Computed values

- monoclinic IrCo$_{3}$Ge$_{4}$ [Pm]: RPA@r2SCAN energy of mixing from CoGe and IrGe in the Pnma structure -7.497 meV/atom